First-principles data

Q: What does r²SCAN give for cubic AlFeMnV [#216]?
A: The shortest Mn–Al distance is 2.59 Å, the shortest V–Fe distance is 2.59 Å and the shortest V–Mn distance is 2.59 Å.

Task: estimate the r²SCAN result for monoclinic AuPdRhLa2 [#11].
Answer: ħω_p (intraband, unscreened) 2.95 eV, minimum unscreened plasma energy over polarizations 2.62 eV, lowest plasmon energy 10.96 eV, solar absorptivity of the opaque material 47 %, VLT (10 nm film) 26 % and width of the energy range where the principal components of Re ε differ in sign 0.00 eV

Task: estimate the r²SCAN result for tetragonal Tc3Nb2Ta [#123].
Answer: imaginary part of the dielectric constant due to interband transitions at 3 eV 29 and imaginary part of the dielectric constant due to interband transitions at 5 eV 20

Q: What does r2SCAN+SOC give for trigonal Ga2Mg2SeS4 [#164]?
A: The spin splitting ΔEVB is 0.00 meV, the valence-band spin-splitting coefficient α is 0.00 eV Å, the spin-orbit-induced spin splitting in the conduction band is 0.00 meV and the spin-splitting parameter α of the conduction band is 0.00 eV Å.

Task: estimate the r2SCAN+rVV10 result for monoclinic RhLa6Se3S2 [#12].
Answer: reflectance (λ = 450 nm) 29 %, reflectance (λ = 550 nm) 20 %, reflectance (λ = 633 nm) 25 % and reflectance (λ = 650 nm) 26 %

Task: estimate the r²SCAN result for monoclinic Ca3SiO4Cl2 [#14].
Answer: clamped-ion dielectric permittivity ε(∞) 2.85, ionic dielectric constant 5.38, optical index n 1.69, optical birefringence 0.026, sub-gap reflectivity R 0.066 and electronic polarisability 15.7 Å³ per formula unit

Q: What does r²SCAN give for cubic Ni3CoMn4 [#229]?
A: The volume is 12 Å^3/atom.

Q: What does r2SCAN+rVV10 give for tetragonal SnIn2ZnSb4 [#121] (300 K)?
A: The 50% thermal conductivity accumulation frequency at 100 nm grain size is 45 cm-1 and the 90% thermal conductivity accumulation frequency at 100 nm grain size is 109 cm-1.